Computed values

## Sc3Ga4 [Immm]
r²SCAN results
shear modulus: 55 GPa
Young modulus: 135 GPa

## VNa3Te4 [R3m, rhombohedral], at 6 GPa
PBEsol results
cell parameter a: 10.33 angstrom
c-axis lattice parameter: 6.321 angstrom
crystallographic density D_x: 5.378 g cm⁻³
average nearest-neighbor distance: 2.685 angstrom
minimum distance from V to its nearest neighbors: 2.492 angstrom
maximum first-shell V–neighbour separation r_max: 2.493 angstrom